Simulation summary

| Formula | Space group | Case | Method | Result |
|---|---|---|---|---|
| Rb₂Zr₃OF₁₂ | R3̄m, No. 166 | at 300 K | r²SCAN | wavenumber below which vibrational modes carry 50% of the heat current 67 cm^-1; wavenumber below which vibrational modes carry 90% of the heat current 203 cm^-1 |
| Li₂Ba₂US₅ | C2/m, No. 12 | at 600 K | r²SCAN | wavenumber below which vibrational modes carry 50% of the heat current 40 cm^-1; wavenumber below which vibrational modes carry 90% of the heat current 103 cm^-1 |
| BaSr₃O₄ | Cmmm, No. 65 | at 300 K | r²SCAN | wavenumber below which vibrational modes carry 50% of the heat current 51 cm^-1; wavenumber below which vibrational modes carry 90% of the heat current 172 cm^-1 |
| SrB2O4 | Pbcn | at 300 K | r²SCAN | wavenumber below which vibrational modes carry 90% of the heat current 780 cm^-1 |
| Pr₂O₂(CN₂) | P3̄m1, No. 164 | at 300 K | r²SCAN | wavenumber below which vibrational modes carry 50% of the heat current 74 cm^-1; wavenumber below which vibrational modes carry 90% of the heat current 157 cm^-1 |
| ZnNiFeF₆ | P4₂nm, No. 102 | at 300 K | r2SCAN+U | wavenumber below which vibrational modes carry 50% of the heat current 74 cm^-1; wavenumber below which vibrational modes carry 90% of the heat current 190 cm^-1 |
| Mg₂RhIrO₈ | Cmmm, No. 65 | at 600 K | r²SCAN | wavenumber below which vibrational modes carry 50% of the heat current 92 cm^-1; wavenumber below which vibrational modes carry 90% of the heat current 221 cm^-1 |
| Y3CrO6 | R-3 | at 300 K | r2SCAN+U | wavenumber below which vibrational modes carry 50% of the heat current 65 cm^-1; wavenumber below which vibrational modes carry 90% of the heat current 160 cm^-1 |
| IrN2 | P21/c | at 300 K | r²SCAN | wavenumber below which vibrational modes carry 50% of the heat current 122 cm^-1; wavenumber below which vibrational modes carry 90% of the heat current 210 cm^-1 |
| MnInCr₄S₈ | F4̄3m, No. 216 | at 300 K | r²SCAN | wavenumber below which vibrational modes carry 50% of the heat current 52 cm^-1; wavenumber below which vibrational modes carry 90% of the heat current 145 cm^-1 |
| BaBiAlO₄ | P2₁/m, No. 11 | at 300 K | r²SCAN | wavenumber below which vibrational modes carry 50% of the heat current 34 cm^-1; wavenumber below which vibrational modes carry 90% of the heat current 385 cm^-1 |
| AlTaO4 | Pnc2 | at 600 K | r²SCAN | wavenumber below which vibrational modes carry 50% of the heat current 76 cm^-1; wavenumber below which vibrational modes carry 90% of the heat current 348 cm^-1 |
| YAsS₄ | P1̄, No. 2 | at 600 K | r2SCAN+rVV10 | wavenumber below which vibrational modes carry 50% of the heat current 36 cm^-1; wavenumber below which vibrational modes carry 90% of the heat current 107 cm^-1 |
| A15 Mo₃Sn | Pm3̄n, No. 223 | at 300 K | r²SCAN | wavenumber below which vibrational modes carry 50% of the heat current 100 cm^-1; wavenumber below which vibrational modes carry 90% of the heat current 191 cm^-1 |
| Ge₂S₃ | Pnma, No. 62 | at 300 K | r2SCAN+rVV10 | wavenumber below which vibrational modes carry 50% of the heat current 59 cm^-1; wavenumber below which vibrational modes carry 90% of the heat current 145 cm^-1 |
| TbCoO₃ | Pnma, No. 62 | at 600 K | r2SCAN+U | wavenumber below which vibrational modes carry 50% of the heat current 71 cm^-1; wavenumber below which vibrational modes carry 90% of the heat current 273 cm^-1 |